formula & symmetry & theory & μ$_{orb}$ of Co (spins ∥ c) [μ_B] & orbital moment of Co for a-axis magnetisation [μ_B] \\
\hline
intermetallic Fe$_{2}$Co & P4/mmm & r2SCAN with spin–orbit coupling & 0.061 & 0.061 \\